DFT results

## Mn2CoNiSi2 in Pmc2_1, #26, superlattice, 1/1 stacking
DFT (PBEsol) results
density of states N(E) averaged over approximately E_F ± 0.4 eV: 0.685 states/eV per atom
electron spin polarization in an energy window around E_F: -14.28 %
highest spin magnetic moment among all atomic sites: 2.567 Bohr magnetons

## Hf2ZrCo3Ni3Ga3 in Imm2, #44
hybrid DFT (HSE06) results
density of states N(E) averaged over approximately E_F ± 0.4 eV: 0.126 states/eV per atom
electron spin polarization in an energy window around E_F: 97.20 %
highest spin magnetic moment among all atomic sites: 1.669 Bohr magnetons

## AlB2 in P6/mmm, #191
r²SCAN-L results
density of states N(E) averaged over approximately E_F ± 0.4 eV: 0.123 states/eV per atom

## Ti4Mn2Ir4NiPtAl4 in I-42m, #121, lattice parameters set to Hf4Mn2Ir4NiPtAl4 values
AM05 results
density of states N(E) averaged over approximately E_F ± 0.4 eV: 0.473 states/eV per atom